{"formula": "FeGa2Sn", "sg": "I-4", "xc": "r²SCAN", "unit cell volume [Å³]": 3123, "number of formula units Z": 40, "volume per atom [Å³]": 19.52}
{"formula": "MgZnSn₂O₆", "sg": "R3", "xc": "GGA-PBEsol", "unit cell volume (hexagonal axes) [Å³]": 342.1, "number of formula units Z": 3}
{"formula": "YNiAg", "sg": "Cmcm", "xc": "r²SCAN", "cell volume V (Z = 4) [Å³]": 228.2}
{"formula": "CuMnF₆", "sg": "P1̄", "xc": "r2SCAN+U", "volume of the conventional unit cell (Z = 1) [Å³]": 92.24, "volume per atom [Å³]": 11.53}
{"formula": "CoCu", "sg": "Cmmm", "xc": "vdW-DF-C09", "unit cell volume (4 atoms) [Å³]": 44.03}
{"formula": "Sc₈Ag₄Ga₃Sn", "sg": "P4/mmm", "xc": "r²SCAN", "cell volume (16 atoms) [Å³]": 318.1}
{"formula": "Mg₆Cd₃Tl", "sg": "P2₁/m", "xc": "r²SCAN", "cell volume V [Å³]": 433.2, "number of formula units Z": 2}
{"formula": "KH2N", "sg": "P21/m", "xc": "SG4", "unit cell volume [Å³]": 105.1, "number of formula units Z": 2}
{"formula": "Hf₃Zr₃CoIn₂", "sg": "P6̄2m", "xc": "r²SCAN", "unit cell volume [Å³]": 189.5, "number of formula units Z": 1}
{"formula": "Cd₃ZnS₂Se₂", "sg": "Pm", "xc": "GGA-PBE", "volume of the conventional unit cell [Å³]": 210.3, "number of formula units Z": 1}
{"formula": "K₆GaBAs₄", "sg": "C2", "xc": "PET-MAD-S 1.6+D3(BJ) (machine-learned potential)", "cell volume (Z = 2) [Å³]": 790.5}
{"formula": "SnSiC", "sg": "I-4m2", "xc": "PET-OMat-S (machine-learned potential)", "unit-cell volume [Å³]": 203.8, "number of formula units Z": 4}
{"formula": "Zn₂STe", "sg": "P3m1", "xc": "SCAN", "volume of the conventional unit cell [Å³]": 94.97, "number of formula units Z": 1}
{"formula": "VCo₂B₆", "sg": "P6/mmm", "xc": "r²SCAN", "cell volume V [Å³]": 69.57, "number of formula units Z": 1, "volume per atom [Å³]": 7.730}
{"formula": "BAlN₂", "sg": "Pca2₁", "xc": "TPSS", "cell volume V [Å³]": 127.0, "number of formula units Z": 4}
{"formula": "CuGe2P3", "sg": "Cc", "xc": "r²SCAN", "cell volume (Z = 4) [Å³]": 458.6}